Calculated properties

We ran r²SCAN on Sn3RuLa4 [Pmm2] and found that its Fermi-level density of states is 0.57 per eV per atom. We ran r²SCAN on PtZrGe [F-43m] and found that its formation energy relative to the convex hull is 0.0 meV atom⁻¹, its cohesive energy E_c is 6.21 eV/atom, its ρ is 10.15 g/cc and its spin-orbit-corrected formation energy per atom is -1.118 eV/atom. When a vacant boron site in Ba2MgB2O6 [R-3m] is calculated with r2SCAN with HSE06 band edges (remark: further charges may be stable), the charge-state transition level (+2/+1) referenced to the VBM is 0.43 eV, the charge-state transition level (+2/+1) under the CBM is 6.18 eV, the charge-state transition level (+1/-1) referenced to the VBM is 2.09 eV, the charge-state transition level (+1/-1) under the CBM is 4.51 eV, the charge-state transition level (-1/-2) referenced to the VBM is 2.25 eV and the charge-state transition level (-1/-2) under the CBM is 4.36 eV. When In2Au5Ag [I4/mmm] is calculated with r²SCAN, the formation energy is -0.13 eV/atom.